DFT (r2SCAN) predicts that monoclinic CuNbO3 (C2/m, monoclinic) has a unit cell volume (Z = 8) of 576.0 Å³.
rev-vdW-DF2 gives monoclinic Sb4O5Br2 (P21/c, monoclinic) a unit cell volume (Z = 2) of 464.6 Å³.
r2SCANh gives rock-salt NaCl (Fm-3m, cubic) a unit cell volume (8 atoms) of 176.2 Å³.
DFT (r2SCAN) gives monoclinic Ca3PdZn3 (C2/m, monoclinic) a unit cell volume of 660.0 Å³ and a number of atoms in the cell of 28.
r2SCAN+D4 gives KInO2 (P63/mmc) a unit cell volume (8 atoms) of 114.8 Å³.
DFT-PBEsol predicts that monoclinic La2Y3Ta2O12 (C2/m, monoclinic) has a unit cell volume (Z = 2) of 530.6 Å³ and a volume per atom of 13.96 Å³.
PET-OMAD-S (machine-learned potential) gives GaAlPAs (R3m) a unit cell volume (hexagonal axes) of 258.1 Å³ and a number of formula units Z of 3.
hybrid DFT (HSE06) predicts that tetragonal Ga2SiSe (I-42d, tetragonal) has a unit cell volume of 373.9 Å³, a number of formula units Z of 4 and a volume per atom of 23.37 Å³.
DFT (r2SCAN) gives monoclinic Hf3Ta2N5 (C2/m, monoclinic) a unit cell volume (Z = 2) of 223.7 Å³.
DFT (r2SCAN) gives orthorhombic InAl2Sb3 (Imm2, orthorhombic) a unit cell volume (12 atoms) of 375.3 Å³.
DFT (r2SCAN) predicts that monoclinic Al6PSb4As (Pm, monoclinic) has a unit cell volume (12 atoms) of 320.5 Å³.
SevenNet-0+D3(BJ) (machine-learned potential) gives rhombohedral YLuO3 (R3c, rhombohedral) a unit cell volume (hexagonal axes) of 419.7 Å³ and a number of atoms in the cell of 30.
hybrid DFT (HSE06) predicts that tetragonal LaHfN2F (I4/mcm, tetragonal) has a unit cell volume (Z = 4) of 288.4 Å³.
HISS predicts that tetragonal MgSc3Pd2 (P4/mmm, tetragonal) has a unit cell volume of 118.0 Å³ and a number of formula units Z of 1.
r2SCAN+rVV10 predicts that SnBi (Fm-3m) has a unit cell volume of 247.0 Å³ and a number of formula units Z of 4.
DFT-PBE predicts that Ga3Al2P5 (R3m) has a unit cell volume (hexagonal axes) of 626.5 Å³, a number of atoms in the cell of 30 and a volume per atom of 20.88 Å³.
PET-OMat-S (machine-learned potential) gives tetragonal Hf2Pd (I4/mmm, tetragonal) a unit cell volume (6 atoms) of 117.3 Å³ and a volume per atom of 19.55 Å³.
AM05 predicts that CdY2ScN (P4/mmm) has a unit cell volume of 101.5 Å³ and a number of atoms in the cell of 5.
PBE+U gives hexagonal Ba3Co2MoO9 (P63/mmc, hexagonal) a unit cell volume (Z = 2) of 387.6 Å³ and a volume per atom of 12.92 Å³.
r2SCAN+rVV10 gives monoclinic NaNdBr4 (P2/c, monoclinic) a unit cell volume of 395.8 Å³ and a number of atoms in the cell of 12.
DFT (r2SCAN) gives c-diindium trioxide a unit cell volume of 1048 Å³, a number of formula units Z of 16 and a volume per atom of 13.10 Å³.
AM05 predicts that cubic ScHf3N4 (Pm-3m, cubic) has a unit cell volume (8 atoms) of 90.48 Å³.
DFT-PBEsol gives hexagonal AgCuAl2 (P-6m2, hexagonal) a unit cell volume of 59.02 Å³ and a number of atoms in the cell of 4.
r2SCAN+rVV10 predicts that trigonal LiAsTeO6 (P312, trigonal) has a unit cell volume (Z = 1) of 98.46 Å³.